orthorhombic BaMoON2 in C222_1, no. 20; HSE06 + SOC; undoped Seebeck coefficient (a, 900 K) -569 μV/K; undoped Seebeck coefficient (b, 900 K) -611 μV/K; undoped Seebeck coefficient (c, 900 K) -743 μV/K
orthorhombic ruthenium sesquisilicide; r²SCAN + SOC (remark: The undoped crystal's own electrons and holes change the coefficient by 10 μV/K or more up to 10¹⁸ per cm³ at 900 K, and the second set's often at heavier doping and lower temperature too. Those values hang on the gap, and on giving electrons and holes the same relaxation time. HSE06 gives these bands a gap of 1.08 eV); undoped Seebeck coefficient (600 K) 313 μV/K; undoped Seebeck coefficient (900 K) 193 μV/K
AuInTe2 in I-42m; r²SCAN + SOC; undoped Seebeck coefficient (900 K) -403 μV/K
monoclinic Y2MgTe4 in C2/m, no. 12; HSE06 + SOC; undoped Seebeck coefficient (best conducting, 600 K) -451 μV/K; undoped Seebeck coefficient (best conducting, 900 K) -325 μV/K; undoped Seebeck coefficient (second, 900 K) -10 μV/K; undoped Seebeck coefficient (third, 600 K) 733 μV/K; undoped Seebeck coefficient (third, 900 K) 594 μV/K